| Formula | Space group | Theory | Remark | Result |
|---|---|---|---|---|
| Cu<sub>5</sub>Ge<sub>2</sub>S<sub>7</sub> | No. 5 | r2SCAN | metallic, and in good metals electrons carry most of the heat | bulk over shear modulus 2.38; longitudinal sound speed 5.42 km/s; transverse sound speed 2.81 km/s; mean sound speed 3.15 km/s; Debye temperature 357 K; minimum lattice thermal conductivity 0.89 W/(m K) |
| Sr<sub>2</sub>AgCuF<sub>8</sub> | No. 2 | r2SCAN | - | nearest neighbours (Cu–F) 1.89 Å; nearest neighbours (Ag–F) 2.09 Å; nearest neighbours (Sr–F) 2.45 Å |